crystal; symmetry; system; functional; remark; highest stable charge [e]; lowest stable charge [e]
wurtzite GaN; P63mc; F on N's site next to Mg on Ga's site; HSE06; shallow levels aren't counted; 1; -1